First-principles data

We ran r²SCAN on rhombohedral perovskite LaNiO3(10-11) (terminated by half a plane of LaO, with O beneath) and found that its moment within spheres of topmost atoms (Ni) is 0.79 μB. We ran r2SCAN+U on the (10-1) face of Na3VF6 (sodium hexafluorovanadate(III)) [P21/c] (F-terminated, with F beneath) and found that its moment within spheres of topmost atoms (V) is 1.48 μB. When the (021) surface of SrRu3O9 [P21/m] (ending in half a plane of O over O, O, Ru2O, 3 O, O, SrO, 2 Ru, SrO, O, 3 O, Ru2O, O, O, 2 O and O) is calculated with r²SCAN, the moment within spheres of topmost atoms (Ru) is 0.54 μB. We ran r²SCAN on the (100) surface of RuIrO4 [Cmmm] (ending in O over RuIrO2) and found that its moment within spheres of topmost atoms (Ru) is 0.46 μB. We ran r2SCAN+rVV10 on C14H20CuN4O12Zn(10-2) [P-1] (terminated by half a plane of H4O2, with HO beneath) and found that its moment within spheres of topmost atoms (Cu) is 0.62 μB. When Au1 Ti1(100) [P4/mmm] (terminated by half a plane of Au, with Ti beneath) is calculated with r²SCAN, the moment within spheres of topmost atoms (Ti) is 1.10 μB. We ran r²SCAN on AlB2-type manganese diboride(10-10) (terminated by half a plane of Mn, with B beneath) and found that its moment within spheres of topmost atoms (Mn) is 3.09 μB. When Ca3 Cr3 O16 P4(100) [P-1] (Ca-terminated, with O beneath) is calculated with r2SCAN+U, the moment within spheres of topmost atoms (Cr) is 3.05 μB. When Mg1 Si2 Yb2(201) [P4/mbm] (Si-terminated, with Yb beneath) is calculated with r²SCAN, the moment within spheres of topmost atoms (Yb) is 0.12 μB. When the (110) surface of Pd2MnIn [Fm-3m] (ending in Pd2MnIn over Pd2MnIn) is calculated with r²SCAN, the moment within spheres of topmost atoms (Mn) is 4.36 μB.